[r2SCAN+rVV10] Li2Pb2Te3 (R-3m): atomic volume = 30 Å³/atom
[OFR2] V6RhPd (Pm-3): atomic volume = 13 Å³/atom